When CaMg2TeO6 (R3, No. 146) is calculated with DFT-r2SCAN, the magnetic moment per formula unit is 0.00 μB.

We ran DFT-HSE06 on monoclinic silver monoxide and found that its total magnetic moment is 0.00 μB/formula unit.

We ran DFT-r2SCAN on Fe4Pt5Zn (C2/m, No. 12) and found that its magnetic moment is 14.6 μB per formula unit.

When NiRh2Pd (P4/mmm, No. 123) is calculated with DFT-r2SCAN, the net magnetic moment per formula unit is 3.34 μB.

When GAG garnet is calculated with DFT-r2SCAN (remark: the magnetic order is undecided), the net moment per formula unit is 0.00 μB.

When In2(TeO3)3 (Pnma, No. 62) is calculated with DFT-r2SCAN, the total spin moment is 0.00 μB per formula unit.

We ran DFT-r2SCAN on Cu2Au3 (I4/mmm, No. 139) and found that its net magnetic moment per formula unit is 0.00 μB.

We ran r²SCAN+rVV10 on Ce2Ni2Zn (Immm, No. 71) and found that its total magnetic moment is 0.00 μB per formula unit.

We ran r²SCAN+rVV10 on Fe2Pd2Ni5 (C2/m, No. 12) and found that its net moment is 10.37 μB per formula unit.

When AgZnPS4 (I-4, No. 82) is calculated with DFT-PBE, the magnetic moment is 0.00 μB per formula unit.

When Fe2Pd7 (C2/m) is calculated with DFT-r2SCAN, the magnetic moment is 8.88 μB per formula unit.

When MnCoNi4O8 (F-43m) is calculated with PBE+U (remark: another spin order may be lower), the total magnetic moment is 12.00 μB/formula unit.

We ran revPBE on rock-salt europium(II) telluride and found that its net magnetic moment is 7.0 μB per formula unit.

When CsTi2Nb4Sb6 (C2/m, No. 12) is calculated with r²SCAN+rVV10, the magnetic moment is 0.00 μB per formula unit.

We ran r²SCAN+rVV10 on LaNbV2Se5 (P1, No. 1) and found that its magnetic moment per formula unit is 0.00 μB.

When MgTe2I6 (Fddd, No. 70) is calculated with r²SCAN+rVV10, the total spin moment is 0.00 μB per formula unit.